r2SCAN+rVV10 predicts that cubic Si₄CS₆ [#216] has a conventional cell volume (44 atoms) of 846.6 Å³.

r²SCAN predicts that tetragonal Ti₂Ni [#139] has a volume of the conventional unit cell (6 atoms) of 86.65 Å³.

SevenNet-0 (machine-learned potential) predicts that orthorhombic ThCrS₃ [#62] (remark: not the ground state) has a unit cell volume of 416.6 Å³, a number of formula units Z of 4 and a volume per atom of 20.83 Å³.

r²SCAN gives triclinic Fe₇Pd₃ [#2] a unit cell volume (Z = 2) of 259.6 Å³ and a volume per atom of 12.98 Å³.

r²SCAN predicts that TmCoH3 [Cmcm] has a unit cell volume (20 atoms) of 175.6 Å³ and a volume per atom of 8.780 Å³.

r²SCAN gives tetragonal CsIBr [#139] a volume of the unit cell (Z = 4) of 600.8 Å³.

GGA-PBEsol predicts that monoclinic GeSi₂ [#8] has a unit cell volume (Z = 8) of 503.2 Å³.

DFT-LDA predicts that orthorhombic Sr₂BiTaO₆ [#38] has a unit cell volume of 319.3 Å³ and a number of formula units Z of 2.

r²SCAN gives trigonal Ni₃Pt₁₃Cu₂ [#157] a conventional cell volume of 257.9 Å³, a number of formula units Z of 1 and a volume per atom of 14.33 Å³.

GGA-PBEsol gives monoclinic NaTiTaS₄ [#10] a cell volume V of 137.9 Å³, a number of atoms in the cell of 7 and a volume per atom of 19.70 Å³.

r²SCAN predicts that ScPd6Pt [P4/mmm] has a cell volume V of 122.8 Å³ and a number of formula units Z of 1.

AM05 gives GaPbBi2 [Fm-3m] a volume of the conventional unit cell of 441.8 Å³, a number of atoms in the cell of 16 and a volume per atom of 27.61 Å³.

rVV10 gives hexagonal W₃MoSe₈ [#187] a unit cell volume (12 atoms) of 256.4 Å³.

r²SCAN predicts that cubic Fr₃FeH₆ [#225] has a cell volume V (40 atoms) of 779.2 Å³.

r²SCAN predicts that tetragonal AgTi₃ [#139] has a unit cell volume (8 atoms) of 135.6 Å³.

r²SCAN gives Li2ZnGeS4 [I-42m] a unit-cell volume of 315.1 Å³ and a number of formula units Z of 2.

r²SCAN predicts that hexagonal ZrCuSi [#187] has a volume of the unit cell of 47.84 Å³, a number of atoms in the cell of 3 and a volume per atom of 15.95 Å³.

PET-OMat-S (machine-learned potential) predicts that rhombohedral Al₂PSb [#160] has a volume of the conventional unit cell (hexagonal axes) of 303.3 Å³ and a number of formula units Z of 3.

GGA-PBEsol gives rhombohedral SrLa₂PbO₆ [#148] a unit cell volume (hexagonal axes, 30 atoms) of 496.5 Å³ and a volume per atom of 16.55 Å³.

r2SCAN+rVV10 predicts that AgAu2TaTe4 [Pma2] has a cell volume of 491.0 Å³ and a number of formula units Z of 2.

r²SCAN predicts that Re5RuN2 [Pmc21] has a unit-cell volume (Z = 2) of 193.3 Å³.

r²SCAN gives cubic SrAcZn₂ [#225] a volume of the conventional unit cell (16 atoms) of 470.9 Å³ and a volume per atom of 29.43 Å³.

r²SCAN predicts that rhombohedral Mg₃InGaO₆ [#160] has a unit-cell volume (hexagonal axes, Z = 3) of 387.4 Å³ and a volume per atom of 11.74 Å³.

rVV10 gives rhombohedral Hf₃TiTe₈ [#166] a cell volume V (hexagonal axes) of 1130 Å³ and a number of formula units Z of 3.